Calculated properties

| Formula | Symmetry | Functional | Result |
|---|---|---|---|
| CrH2F2 | C2/m | r²SCAN+U+rVV10 | convex hull distance ΔE_hull 78 meV atom⁻¹; crystallographic density Dx 2.56 g/cm³ |
| BaPb3Br4F4 | P4mm, tetragonal | DFT-r2SCAN | convex hull distance ΔE_hull 12 meV atom⁻¹; cohesive energy 3.85 eV per atom; crystallographic density Dx 6.91 g/cm³; formation energy with SOC -2.154 eV per atom |
| ClF | P21/c, monoclinic | r²SCAN+rVV10 | convex hull distance ΔE_hull 65 meV atom⁻¹; cohesive energy 1.59 eV per atom; crystallographic density Dx 2.55 g/cm³ |
| Ce2O2Te | I4/mmm, tetragonal | DFT-r2SCAN | convex hull distance ΔE_hull 0.0 meV atom⁻¹; cohesive energy 6.39 eV per atom; crystallographic density Dx 6.77 g/cm³; formation energy with SOC -3.209 eV per atom |
| Cs3NaAu2As2 | Pm, monoclinic | r²SCAN+rVV10 | convex hull distance ΔE_hull 51 meV atom⁻¹; cohesive energy 2.71 eV per atom; crystallographic density Dx 6.02 g/cm³; formation energy with SOC -0.551 eV per atom |
| LiAg3Mn2O6 | C2/m, monoclinic | r²SCAN+U | convex hull distance ΔE_hull 0.0 meV atom⁻¹; crystallographic density Dx 6.53 g/cm³ |
| BiInSe3 | Pnma, orthorhombic | r²SCAN+rVV10 | convex hull distance ΔE_hull 0.0 meV atom⁻¹; cohesive energy 3.22 eV per atom; crystallographic density Dx 6.81 g/cm³; formation energy with SOC -0.510 eV per atom |
| Y2O2Te | I4/mmm, tetragonal | DFT-r2SCAN | convex hull distance ΔE_hull 0.0 meV atom⁻¹; cohesive energy 6.49 eV per atom; crystallographic density Dx 5.84 g/cm³; formation energy with SOC -3.252 eV per atom |